Computed values

When orthorhombic ordered Sn0.25Ge0.125Si0.625 (Amm2) is calculated with HSE06, the lattice constant a is 4.055 Å, the lattice constant b is 8.109 Å, the lattice constant c is 11.55 Å, the density is 3.938 g/cm³ and the mean distance to the nearest neighbour is 2.446 Å.
When monoclinic Bi5Ru2O12 (C2/m) is calculated with r2SCAN shifted to the HSE06 gap, the refractive index at 589 nm (at 20° from c) is 2.78, the refractive index at 589 nm (at 34° from a) is 3.91 and the refractive index at 589 nm (at 16° from b) is 4.37.
We ran HSE06 on C_O-Sr_Hf in monoclinic HfO2 (remark: the host may rearrange around C_O–Sr_Hf(+1)) and found that its binding energy (positive if they attract) (C_O(+3) + Sr_Hf(-2) → C_O–Sr_Hf(+1)) is 2.09 eV.
When a neutral Li vacancy in KLi2As (Pmmn) (Li-rich) is calculated with r²SCAN, the unrelaxed formation energy is 2.05 eV.
We ran r²SCAN on Ag3Sc3HfS8 (C2/m) and found that its nearest neighbours (Ag–S) is 2.49 Å, its nearest neighbours (Hf–S) is 2.55 Å and its nearest neighbours (Sc–S) is 2.58 Å.
When hole-type charge carriers in h-GaTe is calculated with PBEsol on HSE06 bands + spin-orbit coupling, the drift mobility at 300 K is 390 cm²/(V s), the weighted mobility at 300 K is 72 cm²/(V s), the diffusion coefficient at 300 K is 10 cm²/s, the momentum relaxation time at 300 K is 63 fs, the acoustic branches share of resistance to nearest 5 percent is 10 and the conductivity mass at 300 K is 0.28 m_e.
When rhombohedral LiBiIn2O6 (R3) is calculated with r²SCAN, the volume is 13 Å³/atom.
When TaAl glass is calculated with r²SCAN (remark: a learned potential made the glass; some cells are partly ordered), the density is 10.2 g/cm³.
We ran r²SCAN on orthorhombic Na5PS4F2 (Amm2) and found that its mean Bader charge (Na) is 0.88 e, its mean Bader charge (P) is 1.58 e, its mean Bader charge (S) is -1.04 e and its mean Bader charge (F) is -0.91 e.
When monoclinic Rb2In3Br8 (C2/m) is calculated with r2SCAN+rVV10, the volume is 34 Å³/atom.
When tetragonal Hg2SnSiP4 (I-4) is calculated with r2SCAN+SOC, the theoretical widest gap near the Fermi level is 0.773 eV and the theoretical gap between filled and empty levels is 0.773 eV.
When monoclinic RbAlTi3O8 (Cm) is calculated with r²SCAN, the field gradient Vzz (Rb) is 6.04 ×10²¹ V/m², the field gradient's asymmetry (Rb) is 0.24, the quadrupole coupling size (Rb) is 19.5 MHz, the highest NQR line (Rb) is 9.83 MHz, the field gradient Vzz (Al) is 0.93 ×10²¹ V/m² and the field gradient's asymmetry (Al) is 0.05.
When hexagonal TlScTe2 (P6_3/mmc) is calculated with r2SCAN+rVV10, the mean Bader basin volume (Tl) is 31.3 Å³, the mean Bader basin volume (Sc) is 12.0 Å³ and the mean Bader basin volume (Te) is 40.5 Å³.
When monoclinic MnCo5Pt6 (P2/m) is calculated with r²SCAN, the magnetisation is 1.18 T and the spin polarisation at Fermi level is -50 %.
We ran r2SCAN+rVV10 on amorphous Si–B–Al–O (18.2 at.% Si, 9.5 at.% B, 8.7 at.% Al and 63.6 at.% O) (remark: a learned potential made the glass) and found that its harmonic heat capacity (100 K) is 0.278 J/(g K), its harmonic heat capacity (150 K) is 0.434 J/(g K), its harmonic heat capacity (200 K) is 0.568 J/(g K), its harmonic heat capacity (250 K) is 0.683 J/(g K), its harmonic heat capacity (300 K) is 0.779 J/(g K) and its harmonic heat capacity (400 K) is 0.927 J/(g K).
When tetragonal TiPd3Zn2 (P4/mmm) is calculated with r²SCAN, the theoretical band gap is 0.0 eV.